First-principles data

Zn3PdRh2Zr3 (P-62m) was studied in DFT-r2SCAN, where its energy above hull (E_hull) equals 8 meV/atom, its atomisation energy per atom equals 4.73 eV per atom, its Fermi-level density of states equals 0.63 per eV per atom, its γ_bare equals 13.32 mJ/(mol K²) and its ρ equals 8.54 g/cm^3. RbMo3Te3 (P63/m) was studied in r2SCAN+rVV10, where its energy above hull (E_hull) equals 0.0 meV/atom, its atomisation energy per atom equals 4.35 eV per atom, its Fermi-level density of states equals 0.12 per eV per atom, its γ_bare equals 2.03 mJ/(mol K²), its ρ equals 6.51 g/cm^3 and its formation enthalpy with spin-orbit coupling equals -0.578 eV per atom. Within DFT-r2SCAN, Cu5IrZr6 (Cmmm) is found to have an energy above hull (E_hull) of 54 meV/atom, an atomisation energy per atom of 5.33 eV per atom, a Fermi-level density of states of 0.85 per eV per atom, a γ_bare of 24.0 mJ/(mol K²), a ρ of 8.42 g/cm^3 and a formation enthalpy with spin-orbit coupling of -0.270 eV per atom. Within DFT-r2SCAN, AlNi12B5 (Immm) is found to have an energy above hull (E_hull) of 52 meV/atom, an atomisation energy per atom of 5.31 eV per atom, a Fermi-level density of states of 0.42 per eV per atom, a γ_bare of 17.8 mJ/(mol K²) and a ρ of 7.92 g/cm^3. Pd5SrSb3 (Cmcm) was studied in DFT-r2SCAN, where its energy above hull (E_hull) equals 17 meV/atom, its atomisation energy per atom equals 3.97 eV per atom, its Fermi-level density of states equals 0.40 per eV per atom, its γ_bare equals 8.46 mJ/(mol K²), its ρ equals 8.55 g/cm^3 and its formation enthalpy with spin-orbit coupling equals -0.638 eV per atom. ScZr2Zn2 (Cmcm) was studied in DFT-r2SCAN, where its energy above hull (E_hull) equals 29 meV/atom, its atomisation energy per atom equals 3.93 eV per atom, its Fermi-level density of states equals 0.66 per eV per atom, its γ_bare equals 7.80 mJ/(mol K²) and its ρ equals 6.12 g/cm^3. AuPt3Sr2Ge4 (P-4m2) was studied in DFT-r2SCAN, where its energy above hull (E_hull) equals 6 meV/atom, its atomisation energy per atom equals 4.73 eV per atom, its Fermi-level density of states equals 0.40 per eV per atom, its γ_bare equals 9.5 mJ/(mol K²), its ρ equals 10.33 g/cm^3 and its formation enthalpy with spin-orbit coupling equals -0.758 eV per atom. Ir2ScSi4 (Pnma) was studied in DFT-r2SCAN, where its energy above hull (E_hull) equals 37 meV/atom, its atomisation energy per atom equals 6.07 eV per atom, its Fermi-level density of states equals 0.20 per eV per atom, its γ_bare equals 3.36 mJ/(mol K²), its ρ equals 8.58 g/cm^3 and its formation enthalpy with spin-orbit coupling equals -0.785 eV per atom. Within DFT-r2SCAN, Ga4Pt2CaSr (Amm2) is found to have an energy above hull (E_hull) of 29 meV/atom, an atomisation energy per atom of 4.14 eV per atom, a Fermi-level density of states of 0.40 per eV per atom, a γ_bare of 7.52 mJ/(mol K²), a ρ of 8.06 g/cm^3 and a formation enthalpy with spin-orbit coupling of -0.808 eV per atom. Nb5As4 (I4/m) was studied in DFT-r2SCAN, where its energy above hull (E_hull) equals 30 meV/atom, its atomisation energy per atom equals 5.56 eV per atom, its Fermi-level density of states equals 0.34 per eV per atom, its γ_bare equals 7.20 mJ/(mol K²) and its ρ equals 7.46 g/cm^3. Within DFT-r2SCAN, Au5CuSc6 (Cmmm) is found to have an energy above hull (E_hull) of 3 meV/atom, an atomisation energy per atom of 4.53 eV per atom, a Fermi-level density of states of 0.61 per eV per atom, a γ_bare of 17.3 mJ/(mol K²), a ρ of 9.58 g/cm^3 and a formation enthalpy with spin-orbit coupling of -0.794 eV per atom. Within DFT-r2SCAN, Zr8Fe2Ni (C2/m) is found to have an energy above hull (E_hull) of 135 meV/atom, an atomisation energy per atom of 5.41 eV per atom, a Fermi-level density of states of 0.91 per eV per atom, a γ_bare of 23.4 mJ/(mol K²) and a ρ of 6.94 g/cm^3.